Computed values

## monoclinic Ca3YPu2N6 (No. 12)
DFT-r2SCAN results
magnitude of ms(Pu) with SOC: 3.18 Bohr magnetons
magnitude of ms(N) with SOC: 0.13 Bohr magnetons
net spin moment with SOC: 6.70 μB per formula unit

## tetragonal CaAg2SnSe4 (No. 82)
DFT-r2SCAN results
cell volume per atom: 30 Å^3/atom

## Mn2VF6 (P42/mnm)
r²SCAN+U results
V NQCC (absolute value): 1.65 MHz
highest V NQR frequency: 0.340 MHz

## Mn35Co31B20P14 glass
DFT-r2SCAN results
remark: a learned potential made the glass
mass per unit volume: 6.686 g/cm³
formation energy per atom: -0.193 eV per atom

## ZrZn2Ge (P4/mmm)
PET-MAD-S 1.6 (machine-learned potential) results
min. optical phonon freq. at Γ (imag. as negative): 86.93 cm⁻¹

## monoclinic Y3ONS2 (No. 12)
DFT-r2SCAN results
mh* (11° from a): 0.63 m0
hole effective mass along [010]: 1.3 m0
hole effective mass at 11° from the normal to the ab plane: 6.8 m0

## tetragonal Sr2HfRuO6 (No. 87)
PBEsol+U results
vibrational frequency with the highest IR intensity: 577 cm⁻¹
infrared intensity IIR of the strongest IR-active phonon: 4675 km/mol
combined IR intensity of all vibrational modes: 12915 km/mol
max. polar LO freq.: 730 cm⁻¹

## SiAs4Se8 (F-43m)
r²SCAN+rVV10 shifted to the HSE06 gap results
long-wavelength refractive index: 3.71
ε_inf: 13.8
n at 589 nm: 4.87
direct optical absorption onset E_onset at 1 μm⁻¹: 1.76 eV
calculated blueshift of the absorption onset from the bandgap: 0.73 eV
direct optical absorption onset E_onset at 10 μm⁻¹: 1.98 eV

## cubic MgHgIn4Se8 (No. 216)
r²SCAN+rVV10 results
shear modulus: 19 GPa
E: 52 GPa

## monoclinic Ca2ZnO3 (No. 12)
MACE-MPA-0 (machine-learned potential) results
formation enthalpy: -2.5 eV per atom

## hexagonal GdAgSi (No. 189)
DFT-PBEsol results
DOS within ~0.4 eV of EF: 0.306 states/eV per atom
spin polarisation of the electronic states near the Fermi level: -21.07 %
maximum local spin moment: 6.995 Bohr magnetons

## monoclinic B29C14N29 (No. 8)
DFT-HSE06 results
calculated bandgap energy: 1.2 eV